Computed values

| Crystal | Space group | Case | Functional | Remark | Result |
|---|---|---|---|---|---|
| monoclinic GaNbO4 (gallium orthoniobate) | C2/m | O-site F, Wyckoff position 4i (0.14, 0, 0.02), at the chemical potential limit that most favours the defect | r²SCAN with HSE06 band edges | further charges may be stable | formation energy with Fermi level at valence band top (charge +1) -3.14 eV; formation energy with Fermi level at valence band top (charge -1) 6.84 eV |
| Tb2S3 | Pnma | F on S's site, site 4c at 0.27 0.25 0.2, in the growth that favours it most | r²SCAN with HSE06 band edges | - | formation energy with Fermi level at valence band top (charge +1) -1.16 eV; formation energy with Fermi level at valence band top (charge 0) 0.14 eV |
| MgHgO2 | R-3m | La on Hg's site, in equilibrium with the phases into which the crystal would decompose | r²SCAN with HSE06 band edges | further charges may be stable | formation energy with Fermi level at valence band top (charge +2) 2.35 eV; formation energy with Fermi level at valence band top (charge +1) 2.58 eV |
| BaCa(CO3)2 | P321 | F on O's site, site 6g at 0.18 0.65 0.18, in the growth that favours it most | r²SCAN with HSE06 band edges | - | formation energy with Fermi level at valence band top (charge 0) 2.51 eV; formation energy with Fermi level at valence band top (charge -1) 5.33 eV |
| TlBiTe2 | R-3m | interstitial Te, in the growth that favours it most | r²SCAN+rVV10 with HSE06 band edges | - | formation energy with Fermi level at valence band top (charge -2) 3.37 eV |
| Hf2RhIrAs2 | Pm | As vacancy, site 1b at 0.62 0.5 0.38, in the growth that favours it most | r²SCAN with HSE06 band edges | - | formation energy with Fermi level at valence band top (charge +1) 3.25 eV; formation energy with Fermi level at valence band top (charge 0) 3.70 eV; formation energy with Fermi level at valence band top (charge -1) 4.40 eV |
| monoclinic Bi10Mo3O24 | C2 | O-site C, growth environment most conducive to this defect, lattice site 4c (0.18, 0.14, 0.84) | r²SCAN with HSE06 band edges | further charges may be stable | formation energy with Fermi level at valence band top (charge +4) -4.06 eV; formation energy with Fermi level at valence band top (charge +3) -1.45 eV; formation energy with Fermi level at valence band top (charge +2) 0.36 eV; formation energy with Fermi level at valence band top (charge +1) 2.99 eV; formation energy with Fermi level at valence band top (charge 0) 5.34 eV; formation energy with Fermi level at valence band top (charge -1) 7.42 eV |
| monoclinic Cu2HgIn2S5 | Cm | antisite In on the Cu sublattice, 2a site (0, 0, 0), most favorable growth conditions for the defect | r²SCAN with HSE06 band edges | further charges may be stable | formation energy with Fermi level at valence band top (charge +2) -0.28 eV; formation energy with Fermi level at valence band top (charge +1) 0.45 eV; formation energy with Fermi level at valence band top (charge 0) 1.18 eV |